Computed values

crystal & symmetry & theory & remark & result \\
\hline
tetragonal AgCd$_{2}$GaTe$_{4}$ & I$\bar{4}$2m, No. 121 & r²SCAN+rVV10 & - & cell volume (Z = 2) 517.4 Å³ \\
rhombohedral TiW$_{6}$Al & R$\bar{3}$m, No. 166 & PET-OMat-S (machine-learned potential) & - & cell volume (hexagonal axes) 382.2 Å³; number of atoms in the cell 24; volume per atom 15.93 Å³ \\
Mg3ZnGe2O8 & Cm & rigid-ion Morse (force field) & - & cell volume 269.1 Å³; number of formula units Z 2; volume per atom 9.609 Å³ \\
trigonal AgCuAl & P3m1, No. 156 & LDA & - & cell volume 42.53 Å³; number of formula units Z 1; volume per atom 14.18 Å³ \\
pseudowollastonite-type barium germanate & - & r2SCAN & - & cell volume (60 atoms) 1098 Å³ \\
cubic Sr$_{4}$Ag$_{3}$AuBi$_{4}$ & P$\bar{4}$3m, No. 215 & HSE06 & - & cell volume 367.2 Å³; number of formula units Z 1; volume per atom 30.60 Å³ \\
tetragonal Ni$_{5}$Pd$_{6}$S$_{2}$ & I$\bar{4}$m2, No. 119 & r2SCAN & - & cell volume (Z = 2) 358.8 Å³; volume per atom 13.80 Å³ \\
trigonal LaAl$_{2}$SiSn & P3m1, No. 156 & HSE06 & - & cell volume 121.4 Å³; number of atoms in the cell 5 \\
monoclinic Si$_{3}$GeO$_{8}$ & C2/m, No. 12 & vdW-DF2 & - & cell volume 214.8 Å³; number of formula units Z 2 \\
tetragonal CrP$_{2}$N$_{5}$ & P4/nmm, No. 129 & r²SCAN+rVV10 & - & cell volume 183.7 Å³; number of atoms in the cell 16 \\
Hf3Cu4Si2 & P-62m & PBEsol & - & cell volume (Z = 1) 132.5 Å³; volume per atom 14.72 Å³ \\
orthorhombic YHgGa2Al & F222 & r2SCAN & - & cell volume (Z = 4) 398.9 Å³ \\
orthorhombic Pb$_{3}$SiGe$_{4}$ & Amm2, No. 38 & N12 & - & cell volume 464.8 Å³; number of formula units Z 2 \\
OsMo2Te4 & P-1 & r²SCAN+rVV10 & - & cell volume (Z = 2) 355.9 Å³ \\
LuHgPb & P63/mmc & r2SCAN & doubtful: the cell's symmetry or starting geometry may have kept it from a lower structure & cell volume (Z = 2) 152.5 Å³ \\
tetragonal W$_{5}$B$_{4}$C & P$\bar{4}$m2, No. 115 & r2SCAN & - & cell volume 104.2 Å³; number of formula units Z 1; volume per atom 10.42 Å³ \\
hexagonal FeWN$_{2}$ & P6$_{3}$/mmc, No. 194 & r2SCAN & - & cell volume 78.56 Å³; number of formula units Z 2 \\
cubic LaPd$_{3}$Se$_{4}$ & Pm$\bar{3}$n, No. 223 & r2SCAN & - & cell volume 354.7 Å³; number of formula units Z 2 \\
orthorhombic CdBe$_{4}$Te$_{5}$ & Cmc2$_{1}$, No. 36 & r²SCAN+rVV10 & - & cell volume (Z = 4) 978.4 Å³ \\
monoclinic Cu$_{2}$SnPS$_{4}$F & P2$_{1}$, No. 4 & r²SCAN+rVV10 & - & cell volume 364.7 Å³; number of formula units Z 2 \\
tetragonal Ta$_{3}$Nb$_{4}$ & I4/mmm, No. 139 & r2SCAN & - & cell volume (14 atoms) 252.4 Å³ \\
tetragonal Rb$_{2}$CdSnO$_{4}$ & I$\bar{4}$, No. 82 & r2SCAN & - & cell volume (Z = 2) 310.1 Å³ \\
orthorhombic ordered Si$_{0.5}$Ge$_{0.5}$ & Imm2, No. 44 & LDA & - & cell volume 247.2 Å³; number of atoms in the cell 12 \\
cubic WCo$_{2}$ & Fd$\bar{3}$m, No. 227 & r2SCAN & - & cell volume 294.8 Å³; number of formula units Z 8 \\
Ca2Ta3NbRu6 & I4mm & PBEsol & - & cell volume 403.2 Å³; number of formula units Z 2; volume per atom 16.80 Å³ \\
trigonal TiNb$_{3}$S$_{8}$ & P$\bar{3}$m1, No. 164 & r²SCAN+D3(BJ) & - & cell volume 230.3 Å³; number of formula units Z 1; volume per atom 19.19 Å³ \\
cubic GdHg & Pm$\bar{3}$m, No. 221 & r2SCAN & - & cell volume 51.92 Å³; number of formula units Z 1 \\
WPt & Pmma & EAM (force field) & - & cell volume (Z = 2) 67.02 Å³; volume per atom 16.75 Å³ \\
triclinic LiLa$_{2}$LuSi$_{2}$O$_{8}$F$_{2}$ & P$\bar{1}$, No. 2 & r2SCAN & - & cell volume (Z = 1) 207.8 Å³; volume per atom 12.99 Å³ \\
Ca8Li6AlCd & Cmmm & SevenNet-l3i5 (machine-learned potential) & - & cell volume 953.2 Å³; number of formula units Z 2; volume per atom 29.79 Å³ \\
rhombohedral Ca$_{2}$CuAl$_{3}$ & R$\bar{3}$m, No. 166 & LDA & - & cell volume (hexagonal axes, Z = 3) 338.4 Å³ \\
CdHgSe2 & P3m1 & PBEsol & - & cell volume 114.0 Å³; number of formula units Z 1 \\